When B6Nb3Ti2 in Amm2 is calculated with DFT-r2SCAN, the unit cell volume (22 atoms) is 230.6 Å³. We ran DFT-PBE on CdO6Sn2Zn in R3 and found that its unit cell volume (hexagonal axes) is 380.4 Å³ and its number of formula units Z is 3. We ran DFT-r2SCAN on C14 Al2Hf and found that its unit cell volume is 205.0 Å³ and its number of formula units Z is 4. We ran PBE+U on GeSiO4 in I-4 and found that its unit cell volume is 179.7 Å³ and its number of formula units Z is 2. We ran r2SCAN+rVV10 on MgMnSe2 in Pna21 and found that its unit cell volume is 406.4 Å³ and its number of atoms in the cell is 16. When RhSn2 in I4/mcm is calculated with DFT-r2SCAN, the unit cell volume (Z = 4) is 237.0 Å³. We ran DFT-r2SCAN on CuInPdTi in F-43m and found that its unit cell volume (16 atoms) is 251.2 Å³. When CuSmSn in P63mc is calculated with DFT-r2SCAN, the unit cell volume (Z = 2) is 134.5 Å³. We ran SevenNet-0+D3(BJ) (machine-learned potential) on CH4N2Se in P-421m and found that its unit cell volume (Z = 2) is 200.4 Å³. When CsCuF6Ga in Imma is calculated with DFT-r2SCAN, the unit cell volume (Z = 4) is 545.0 Å³. When AlAs3Ga3Sb in Pmm2 is calculated with GFN1-xTB (tight binding), the unit cell volume is 196.5 Å³ and the number of formula units Z is 1. We ran r2SCAN0 on BaHf7O16Pd in P1 and found that its unit cell volume (Z = 1) is 311.5 Å³. We ran DFT-PBE on Al2CNTi4 in P-3m1 and found that its unit cell volume (8 atoms) is 109.0 Å³. When GeInRh3Se2 in R-3m is calculated with DFT-r2SCAN, the unit cell volume (hexagonal axes) is 374.2 Å³ and the number of formula units Z is 3. When BeCd2Se3 in P3m1 is calculated with DFT-r2SCAN, the unit cell volume (Z = 2) is 297.7 Å³. We ran DFT-PBEsol on InNbPt2 in P4/mmm and found that its unit cell volume (Z = 1) is 66.39 Å³. When BaNiY in Cmcm is calculated with DFT-r2SCAN, the unit cell volume is 387.1 Å³ and the number of formula units Z is 4. When lithium trifluoroberyllate in C2/c is calculated with r2SCAN0, the unit cell volume is 372.4 Å³, the number of atoms in the cell is 40 and the volume per atom is 9.310 Å³. When bixbyite Al2O3 in Ia-3 is calculated with SevenNet-l3i5 (machine-learned potential), the unit cell volume (Z = 16) is 723.8 Å³. When Au4PdPt4 in I4/mmm is calculated with DFT-r2SCAN, the unit cell volume (18 atoms) is 291.2 Å³. When Ba2CuTaTe5 in Pm is calculated with DFT-r2SCAN, the unit cell volume (Z = 8) is 2757 Å³. When Sn5Se4Te in Immm is calculated with DFT-PBEsol, the unit cell volume is 545.8 Å³ and the number of atoms in the cell is 20. We ran DFT-r2SCAN on HfO8Zr3 in I-42m and found that its unit cell volume is 269.2 Å³, its number of formula units Z is 2 and its volume per atom is 11.22 Å³. When Al19Cu6Se32 in Cm is calculated with DFT-r2SCAN, the unit cell volume is 2678 Å³ and the number of formula units Z is 2.